Calculated properties

| Formula | Symmetry | Method | Remark | Result |
|---|---|---|---|---|
| bismuth manganite | #15 | PBE+D3 | - | cell volume 486.4 Å³; number of formula units Z 8 |
| KGeTaO5 | C2/c | r²SCAN | - | cell volume (Z = 4) 439.0 Å³ |
| TiTaO4 | #109 | r2SCAN+U | - | cell volume 274.1 Å³; number of atoms in the cell 24; volume per atom 11.42 Å³ |
| LaCoSn6 | P4/mmm | GGA-PBEsol | - | cell volume 204.8 Å³; number of formula units Z 1 |
| Ba2Ca2P2Te | #166 | r2SCAN+rVV10 | - | cell volume (hexagonal axes, Z = 3) 714.4 Å³ |
| NdYGaAlO6 | #2 | r²SCAN | - | cell volume (20 atoms) 217.8 Å³ |
| Cu2Mo3TeS4 | #191 | r²SCAN | - | cell volume 236.8 Å³; number of formula units Z 1; volume per atom 23.68 Å³ |
| Sn2OF2 | #137 | r²SCAN | - | cell volume 338.9 Å³; number of atoms in the cell 20; volume per atom 16.94 Å³ |
| SnSi4C5 | #156 | GFN1-xTB (tight binding) | - | cell volume 116.5 Å³; number of formula units Z 1 |
| indium bismuthide | #129 | MS2 | - | cell volume 116.3 Å³; number of formula units Z 2 |
| Mn3CuZn4 | Im-3m | SevenNet-0 (machine-learned potential) | - | cell volume 218.8 Å³; number of atoms in the cell 16; volume per atom 13.68 Å³ |
| TaNb5Te4 | #65 | r2SCAN+rVV10 | - | cell volume 450.6 Å³; number of formula units Z 2 |
| In4B2N5As | #156 | rev-vdW-DF2 | - | cell volume (Z = 1) 167.0 Å³; volume per atom 13.92 Å³ |
| Bi4V2O11 | #2 | r²SCAN | - | cell volume 249.4 Å³; number of atoms in the cell 17; volume per atom 14.67 Å³ |
| Mn2CoNi | #123 | GGA-PBEsol | - | cell volume 46.10 Å³; number of formula units Z 1; volume per atom 11.52 Å³ |
| Rh | Fm-3m | GGA-PBE | - | cell volume 55.93 Å³; number of atoms in the cell 4 |
| K2LiTlF6 | Fm-3m | r²SCAN | - | cell volume (Z = 4) 581.6 Å³ |
| Nb2CGe MAX phase | - | r²SCAN | - | cell volume (8 atoms) 114.7 Å³ |
| PtRu3 | #47 | r²SCAN | - | cell volume (4 atoms) 55.78 Å³ |
| InGaScAlO6 | R3 | GGA-PBE | - | cell volume (hexagonal axes) 328.6 Å³; number of atoms in the cell 30; volume per atom 10.95 Å³ |
| HfNF | F-43m | PBE+U | - | cell volume 139.5 Å³; number of atoms in the cell 12; volume per atom 11.63 Å³ |
| cerium(III) vanadium(III) oxide | #11 | r2SCAN+U | - | cell volume (40 atoms) 480.4 Å³ |
| Ga4Al3NP6 | #160 | SevenNet-0 (machine-learned potential) | - | cell volume (hexagonal axes) 814.2 Å³; number of atoms in the cell 42; volume per atom 19.39 Å³ |
| Sc3Pd2Ga3Si | #189 | GGA-PBEsol | - | cell volume (Z = 1) 152.6 Å³; volume per atom 16.95 Å³ |
| Cd4TeS3 | P-43m | PET-OMAD-S (machine-learned potential) | - | cell volume (8 atoms) 215.2 Å³ |
| Cd4Zn6Te3SSe6 | Pm | PET-OMat-S (machine-learned potential) | - | cell volume 548.5 Å³; number of atoms in the cell 20; volume per atom 27.42 Å³ |
| Pb3O2(OH)2 | #82 | vdW-DF-cx | - | cell volume 728.3 Å³; number of formula units Z 4 |
| Sr2BiAsO6 | #87 | GGA-PBE | - | cell volume (20 atoms) 280.3 Å³ |
| PtPd3Ni2Si3 | #38 | GGA-PBE | - | cell volume 243.5 Å³; number of formula units Z 2 |
| PdAs6H12O4 | #12 | r2SCAN+rVV10 | doubtful: two programs disagree under rev-vdW-DF2 | cell volume 640.0 Å³; number of formula units Z 2 |
| YGeS | P4/nmm | r²SCAN | - | cell volume 125.5 Å³; number of atoms in the cell 6 |
| Ni3Cu | C2/m | GGA-PBEsol | - | cell volume (8 atoms) 84.65 Å³ |